DFT (PBEsol) run on InGaTa2O8 (Cm) finished: unit cell volume = 321.8 Å³, number of formula units Z = 2